Simulation summary

r2SCAN predicts that Mn2TaVO6 (space group Pc) has a magnetic moment per formula unit of 0.00 μB. rVV10 gives C12H16Cl2CuN4O8 (space group P-1) a magnetic moment per formula unit of 1.00 μB. r²SCAN+U gives Li7GaCr6O14 (space group R-3) a magnetic moment per formula unit of 0.00 μB. r²SCAN+U predicts that NaCePuCl6 (space group P4_2nm) has a magnetic moment per formula unit of 7.00 μB.